First-principles data

1. TaW2B4 [Immm]: r2SCAN meta-GGA hull distance 29 meV/atom, cohesive energy E_c 7.46 eV per atom, DOS(E_F) 0.29 per eV per atom, γ_band 4.83 mJ/(mol K²), calculated density 14.32 g/cm^3, ΔH_f (incl. SOC) -0.491 eV per atom
2. Ta2SiH [No. 140]: r2SCAN meta-GGA hull distance 0.0 meV/atom, cohesive energy E_c 6.23 eV per atom, DOS(E_F) 0.40 per eV per atom, γ_band 3.80 mJ/(mol K²), calculated density 13.07 g/cm^3, ΔH_f (incl. SOC) -0.508 eV per atom
3. Zr6MoCo5 [Cmmm]: r2SCAN meta-GGA hull distance 35 meV/atom, cohesive energy E_c 5.53 eV per atom, DOS(E_F) 0.60 per eV per atom, γ_band 16.8 mJ/(mol K²), calculated density 7.71 g/cm^3
4. CaCu5P2 [Immm]: r2SCAN meta-GGA hull distance 61 meV/atom, cohesive energy E_c 3.93 eV per atom, DOS(E_F) 0.29 per eV per atom, γ_band 5.44 mJ/(mol K²), calculated density 6.11 g/cm^3
5. Ag4AuZn10 [C2/m]: r2SCAN meta-GGA hull distance 84 meV/atom, cohesive energy E_c 1.97 eV per atom, DOS(E_F) 0.29 per eV per atom, γ_band 10.1 mJ/(mol K²), calculated density 8.78 g/cm^3, ΔH_f (incl. SOC) -0.003 eV per atom
6. TaV2Mo [P4/mmm]: r2SCAN meta-GGA hull distance 110 meV/atom, cohesive energy E_c 5.79 eV per atom, DOS(E_F) 1.17 per eV per atom, γ_band 11.08 mJ/(mol K²), calculated density 10.48 g/cm^3, ΔH_f (incl. SOC) -0.062 eV per atom
7. Y4AsSe3 [No. 65]: r2SCAN meta-GGA hull distance 0.0 meV/atom, cohesive energy E_c 5.37 eV per atom, DOS(E_F) 0.42 per eV per atom, γ_band 7.92 mJ/(mol K²), calculated density 5.73 g/cm^3
8. ErOsB4 [Pbam]: r2SCAN meta-GGA (remark: 4f levels left out) hull distance 0.0 meV/atom, DOS(E_F) 0.13 per eV per atom, γ_band 1.92 mJ/(mol K²), calculated density 11.05 g/cm^3, ΔH_f (incl. SOC) -0.658 eV per atom
9. Y6In5Al [No. 65]: r2SCAN meta-GGA hull distance 41 meV/atom, cohesive energy E_c 3.93 eV per atom, DOS(E_F) 0.46 per eV per atom, γ_band 13.0 mJ/(mol K²), calculated density 6.05 g/cm^3
10. Y3PtAgAuIn3 [No. 174]: r2SCAN meta-GGA hull distance 0.0 meV/atom, cohesive energy E_c 4.36 eV per atom, DOS(E_F) 0.35 per eV per atom, γ_band 7.29 mJ/(mol K²), calculated density 9.13 g/cm^3, ΔH_f (incl. SOC) -0.867 eV per atom
11. Pt5Zn2Ge [No. 55]: r2SCAN meta-GGA hull distance 0.0 meV/atom, cohesive energy E_c 4.91 eV per atom, DOS(E_F) 0.16 per eV per atom, γ_band 3.04 mJ/(mol K²), calculated density 16.68 g/cm^3, ΔH_f (incl. SOC) -0.466 eV per atom
12. BaEuMgAs2 [No. 36]: r²SCAN+rVV10 hull distance 0.0 meV/atom, cohesive energy E_c 3.82 eV per atom, DOS(E_F) 0.11 per eV per atom, γ_band 1.35 mJ/(mol K²), calculated density 5.31 g/cm^3
13. Na2Pt3Ga [No. 166]: r2SCAN meta-GGA hull distance 0.0 meV/atom, cohesive energy E_c 4.24 eV per atom, DOS(E_F) 0.34 per eV per atom, γ_band 4.86 mJ/(mol K²), calculated density 11.18 g/cm^3, ΔH_f (incl. SOC) -0.534 eV per atom
14. Y3Ga5 [No. 62]: r2SCAN meta-GGA hull distance 30 meV/atom, cohesive energy E_c 4.06 eV per atom, DOS(E_F) 0.46 per eV per atom, γ_band 8.64 mJ/(mol K²), calculated density 6.06 g/cm^3
15. Co2VSi [No. 225]: r2SCAN meta-GGA hull distance 0.0 meV/atom, cohesive energy E_c 5.16 eV per atom, DOS(E_F) 0.67 per eV per atom, γ_band 6.28 mJ/(mol K²), calculated density 7.33 g/cm^3
16. Co3ZnAl4 [No. 123]: r2SCAN meta-GGA hull distance 44 meV/atom, cohesive energy E_c 4.14 eV per atom, DOS(E_F) 0.22 per eV per atom, γ_band 4.16 mJ/(mol K²), calculated density 5.94 g/cm^3
17. Sc3Au4 [I4/mmm]: r2SCAN meta-GGA hull distance 82 meV/atom, cohesive energy E_c 4.47 eV per atom, DOS(E_F) 0.43 per eV per atom, γ_band 7.00 mJ/(mol K²), calculated density 11.37 g/cm^3, ΔH_f (incl. SOC) -0.802 eV per atom
18. FeIr [Pm-3m]: r2SCAN meta-GGA hull distance 0.0 meV/atom, cohesive energy E_c 6.09 eV per atom, DOS(E_F) 0.24 per eV per atom, γ_band 1.14 mJ/(mol K²), calculated density 15.41 g/cm^3, ΔH_f (incl. SOC) -0.189 eV per atom
19. Sr3Ni2PuO9 [P-3m1]: r²SCAN+U hull distance 28 meV/atom, DOS(E_F) 0.14 per eV per atom, γ_band 4.8 mJ/(mol K²), calculated density 6.70 g/cm^3, ΔH_f (incl. SOC) -2.489 eV per atom
20. La2YBi2 [P4/mbm]: r²SCAN+rVV10 hull distance 15 meV/atom, cohesive energy E_c 4.61 eV per atom, DOS(E_F) 0.62 per eV per atom, γ_band 7.30 mJ/(mol K²), calculated density 7.87 g/cm^3, ΔH_f (incl. SOC) -1.010 eV per atom
21. Rh2AuIn4 [No. 166]: r2SCAN meta-GGA hull distance 110 meV/atom, cohesive energy E_c 3.74 eV per atom, DOS(E_F) 0.41 per eV per atom, γ_band 6.72 mJ/(mol K²), calculated density 9.74 g/cm^3, ΔH_f (incl. SOC) -0.328 eV per atom
22. NbPt2Zn [No. 123]: r2SCAN meta-GGA hull distance 0.0 meV/atom, cohesive energy E_c 5.52 eV per atom, DOS(E_F) 0.32 per eV per atom, γ_band 3.04 mJ/(mol K²), calculated density 15.02 g/cm^3, ΔH_f (incl. SOC) -0.686 eV per atom
23. IrPtSn2 [No. 51]: r2SCAN meta-GGA hull distance 7 meV/atom, cohesive energy E_c 5.27 eV per atom, DOS(E_F) 0.37 per eV per atom, γ_band 3.44 mJ/(mol K²), calculated density 13.05 g/cm^3, ΔH_f (incl. SOC) -0.409 eV per atom
24. Ca5MnPb3 [P63/mcm]: r2SCAN meta-GGA hull distance 125 meV/atom, cohesive energy E_c 2.95 eV per atom, DOS(E_F) 0.32 per eV per atom, γ_band 6.75 mJ/(mol K²), calculated density 5.50 g/cm^3, ΔH_f (incl. SOC) -0.520 eV per atom